formula; space group; case; method; remark; result
Ba2AlBiAs (barium aluminum bismuth arsenide); P21/m, #11; -; r2SCAN+rVV10; -; "elastic constant C44 17.0 GPa; elastic constant C55 12.3 GPa; elastic constant C66 13.2 GPa; elastic constant C15 4.0 GPa; elastic constant C25 -3.0 GPa; elastic constant C35 3.5 GPa"
Ba-Pt-Sn compound BaPtSn3; I4mm, #107; -; r2SCAN; -; "1D u_rms(Ba) at 298 K 0.104 Å; 1D u_rms(Pt) at 298 K 0.090 Å; 1D u_rms(Sn) at 298 K 0.095 Å"
LiP7 (lithium phosphide); I41/acd, #142; -; HSE06; -; theoretical band gap 2.39 eV
Ca-Au-Sn compound Ca2AuSn; P4/mmm, #123; -; r2SCAN; -; "ratio of absorption cross-section to particle volume for a small sphere suspended in water at wavelengths of 400 to 700 nm 31 μm²/μm³; ratio of absorption cross-section to particle volume for a small sphere suspended in water at wavelengths of 700 to 1350 nm 3.9 μm²/μm³"
SrIrPtGa2; P4/nmm; -; r2SCAN; metallic, and in good metals electrons carry most of the heat; "Pugh's ductility index (B/G) 2.98; longitudinal sound velocity vL 3.94 km/s; transverse wave speed cT 1.90 km/s; average sound speed v_avg 2.13 km/s; Debye temperature 236 K; κph,min 0.60 W/m·K"
Ce4C2Br5; Immm, #71; -; r2SCAN+rVV10; -; "magnetic polarization J 0.18 T; degree of spin polarisation at the Fermi energy 34 %"
SrZrGeO5; C2/c; Bi substituting for Zr, 1 in 4; MACE-MPA-0 (machine-learned potential); -; energy of substitution 7.24 eV
Sr-Ac-Rh compound SrAcRh; Pnma, #62; (001) surface; r2SCAN; -; work function 2.39 eV
Pt2RhSb (platinum rhodium antimonide); Cmmm, #65; Mössbauer signal from 121Sb nuclei; r2SCAN; -; "δ(Sb) relative to InSb 0.63 mm/s; Sb quadrupole coupling constant 4.96 mm/s; antimony electric field gradient (Vzz) -11.3 ×10²¹ V/m²; EFG asymmetry parameter η at the Sb site 0.22"
KCoPO4·H2O; Pc; -; r2SCAN+U; -; "rms displacement of H along the a axis at 298 K 0.183 Å; rms vibrational amplitude of H in the b direction at 298 K 0.173 Å; rms vibrational amplitude of hydrogen in the c direction at 298 K 0.170 Å; rms displacement of P along the a axis at 298 K 0.082 Å; rms vibrational amplitude of P in the b direction at 298 K 0.083 Å; rms vibrational amplitude of phosphorus in the c direction at 298 K 0.081 Å"
In4Te3N; Pm-3m, #221; -; PBEsol; -; "transverse elastic wave velocity in the polycrystal 1.786 km/s; Debye temperature from elastic wave velocities 201.3 K"
ScRuIrSi2; I-4m2; -; r2SCAN; -; "DOS at EF with SOC 0.31 per eV per atom; binding energy per atom relative to free atoms (SOC included) 6.14 eV per atom"